Simulation summary

WMoO4 in Cmmm
functional: PBEsol
unit cell volume: 130.4 Å³
number of formula units Z: 2

NbWS5 in Pmn21
functional: r²SCAN+rVV10
unit cell volume (42 atoms): 857.2 Å³

ZrHfNbN3 in P3m1
functional: vdW-DF3-opt1
unit cell volume: 68.12 Å³
number of atoms in the cell: 6
volume per atom: 11.35 Å³

CaAl2Te4 in P4/nbm
functional: PET-OMat-S (machine-learned potential)
unit cell volume (Z = 2): 452.2 Å³
volume per atom: 32.30 Å³

Ge3Si in P63mc
functional: MACE-MPA-0 (machine-learned potential)
unit cell volume: 180.9 Å³
number of atoms in the cell: 8

Fe2Pt2PdMn3 in C2/m
functional: PBEsol
unit cell volume: 213.3 Å³
number of atoms in the cell: 16
volume per atom: 13.33 Å³

Cu2ZnSiO4 in C2/m
functional: r²SCAN
unit cell volume: 165.4 Å³
number of atoms in the cell: 16

MgSnF6 in R-3
functional: vdW-DF
unit cell volume (hexagonal axes): 318.6 Å³
number of atoms in the cell: 24